Crystal, Space group, Case, Functional, Remark, Result
PbMg2ZnSe4, Pm, -, SevenNet-l3i5 (machine-learned potential), -, formation energy from the elements -0.87 eV/atom
Ni5Zn2Sb, I4/mmm, -, DFT-r2SCAN, -, unscreened intraband plasma energy 4.59 eV; smallest eigenvalue of the unscreened plasma frequency tensor 4.32 eV; lowest plasmon energy 16.80 eV; plasmonic FOM (−Re ε/Im ε) at 633 nm 0.50; solar absorptance of an opaque sample 39 %; visible light transmittance of a 10 nm film 32 %
Zn2(OH)3Cl, Pnma, -, DFT-r2SCAN, -, chlorine electric field gradient (Vzz) 2.23 ×10²¹ V/m²; chlorine electric field gradient (EFG) asymmetry parameter 0.43; Cl NQCC (absolute value) 4.41 MHz; max. NQR freq. (Cl) 2.27 MHz
Ta5V5Cu2, Pmmm, superlattice with a 1 + 1 repeat, DFT-r2SCAN, -, formation energy from the elements 0.13 eV/atom
Cu4O(SeO3)3, P-1, -, r2SCAN+U, -, computed min. direct gap 1.76 eV
β-ZnMoO4, -, -, "the Bethe-Salpeter equation (on r2SCAN's bands, from G0W0's gap)", -, "computed E_opt (lowest bright exciton, QP gap from G0W0) 3.22 eV"
RbNa2YCl6, R3, -, r2SCAN+rVV10, -, E_above_hull 36 meV/atom; cohesive energy Ec 3.93 eV/atom; mass density 2.57 g/cm3
Lu2CoGa3, P-3m1, -, DFT-r2SCAN, -, PDOS(EF) of lutetium 5d orbitals per eV per atom of Lu 0.35; PDOS(EF) of lutetium 4f orbitals per eV per atom of Lu 0.002; PDOS(EF) of cobalt 3d orbitals per eV per atom of Co 0.49; PDOS(EF) of gallium 4s orbitals per eV per atom of Ga 0.014; PDOS(EF) of gallium 4p orbitals per eV per atom of Ga 0.11
Ta3NbO10, P1, +3% uniaxial strain along [100], PET-OMat-S+D3(BJ) (machine-learned potential), -, "E(ε) − E(0) 5.420 meV/atom; σ (uniaxial, tension positive) 4.720 GPa"
TiSi2C3, P3m1, -, MACE-MPA-0 (machine-learned potential), -, G_Hill 94.87 GPa; E_VRH 242.1 GPa; elastic modulus C11 347.5 GPa; elastic modulus C12 136.7 GPa; elastic modulus C13 84.29 GPa; elastic modulus C33 321.3 GPa
La2Ag5Al5, Pmmm, -, DFT-r2SCAN, "metallic, and in good metals electrons carry most of the heat", Pugh's ratio B/G 1.78; speed of longitudinal sound waves 4.93 km s⁻¹; sound velocity vT (shear mode) 2.79 km s⁻¹; mean acoustic wave velocity 3.10 km s⁻¹; Debye characteristic temperature 340 K; minimum lattice thermal conductivity κ_min 0.79 W m⁻¹ K⁻¹
C9H9Br3, P-1, -, r2SCAN+rVV10, -, second-order elastic constant C45 0.0 GPa; second-order elastic constant C46 -3.7 GPa; second-order elastic constant C56 0.6 GPa
amorphous Al2MgO4, -, "Ag_i, site-to-site average", DFT-HSE06, this method failed its lab check; a learned potential made the glass, effective on-site correlation energy U at charge +1 3.91 eV; effective on-site correlation energy U at charge 0 -0.21 eV
L21 Ru2CrGe, -, "(111) facet, terminated by half a plane of Ru over Ge", DFT-r2SCAN, -, work function φ 4.38 eV
"amorphous Ti–Si–Te–O (6 at.% Ti, 3 at.% Si, 24.3 at.% Te and 66.7 at.% O)", -, -, DFT-r2SCAN, a learned potential made the glass, static relative permittivity 22.618
Co(VO)2(PO4)2, P21/c, -, r2SCAN+U, -, specific heat at constant volume at 298 K 0.646 kJ/(kg K)
ScGe2BiTe5, P3m1, ε_biax = -2% in the (0001) plane, GLLB-SC, -, computed minimum direct band gap 1.142 eV
Na4CuIn3O8, C2/m, -, DFT-r2SCAN, -, average partial charge on sodium by Bader partitioning 0.87 e; average partial charge on copper by Bader partitioning 1.27 e; average partial charge on indium by Bader partitioning 1.88 e; average partial charge on oxygen by Bader partitioning -1.30 e
TiW3B4, Pmm2, -, DFT-r2SCAN, -, mass density 12.97 g/cm3; energy above the convex hull of competing phases 10 meV/atom; cohesive energy Ec 7.27 eV/atom; N(EF) 0.34 per eV per atom
La3InGe2, Immm, -, DFT-r2SCAN, -, position of the reflectivity dip 600 nm; reflectivity at the bottom of the spectral dip 48 %
YPt3Ge, P4mm, -, r2SCAN+rVV10, -, bulk modulus B 136 GPa
LiLaTiO4, P4/nmm, -, DFT-r2SCAN, -, 298 K rms displacement ⟨u_c²⟩^(1/2) of oxygen atoms 0.094 angstrom; √⟨u_⊥c²⟩ of O at 298 K 0.086 angstrom
K2CdP2O7, C2/c, n-type carriers, r2SCAN with spin–orbit coupling, -, maximum PF/τ at room temperature 3.0 ×10¹⁰ W/(m K² s); maximum PF/τ at 600 K 8.3 ×10¹⁰ W/(m K² s); maximum PF/τ at 900 K 14 ×10¹⁰ W/(m K² s)
InSbS3, P21/m, -, DFT-HSE06, -, computed min. direct gap 1.88 eV; bandgap calculated with spin–orbit coupling (SOC) 1.34 eV